First-principles data

formula; space group; functional; magnetic moment per formula unit [μB]
Ba4PtTi3O12; P3m1, no. 156; r2SCAN; 0.00